First-principles data

[PBEsol] B2 N1 P1 (space group R3m): unit cell volume (hexagonal axes) = 104.5 Å³, number of atoms in the cell = 12
[r²SCAN] Mn-Fe-Co compound MnFeCo₂ (space group Fm-3m): unit cell volume = 183.7 Å³, number of formula units Z = 4
[PBE] Ba1 Ge2 O6 Sr1 (space group P4/mmm): unit cell volume (10 atoms) = 119.6 Å³, volume per atom = 11.96 Å³
[SevenNet-0 (machine-learned potential)] Ge5 Si1 (space group Imm2): unit cell volume = 275.9 Å³, number of atoms in the cell = 12
[r²SCAN] In3 S1 Se1 (space group P2/m): unit cell volume (10 atoms) = 259.8 Å³
[r²SCAN] lanthanum(III) molybdate (La₂Mo₃O₁₂) (space group C2/c): unit cell volume = 1034 Å³, number of atoms in the cell = 68, volume per atom = 15.20 Å³
[r²SCAN+U+rVV10] TlNiIrCl6 (space group P312): unit cell volume = 232.4 Å³, number of formula units Z = 1
[r²SCAN] Nd-Ni-Ga compound NdNiGa (space group P4/nmm): unit cell volume (6 atoms) = 121.3 Å³
[r²SCAN+U] Co2 Ge1 O6 Sr1 (space group Pnma): unit cell volume (Z = 8) = 825.6 Å³
[HSEsol] magnesium hafnium fluoride MgHfF₆ (space group Fm-3m): unit cell volume = 496.3 Å³, number of formula units Z = 4
[HSE06] C2 La5 Si1 Sn1 Y1 (space group Immm): unit cell volume (Z = 2) = 537.0 Å³, volume per atom = 26.85 Å³
[PET-OMat-S (machine-learned potential)] rocksalt aluminum antimonide: unit cell volume = 190.0 Å³, number of atoms in the cell = 8